Simulation summary

* BaSbO3 [R-3]: r²SCANh total magnetization per formula unit 0.00 Bohr magnetons
* Ba3Pd6In5 intermetallic [Immm]: DFT (r2SCAN) magnetic moment 0.00 μB per formula unit
* RuCo [Cmmm]: DFT (PBE) (remark: another spin order may be lower) net magnetic moment 2.44 μB/formula unit
* Pt2Rh3Au4 intermetallic [Fmm2]: DFT (PBEsol) (remark: another spin order may be lower) magnetic moment 1.94 μB per formula unit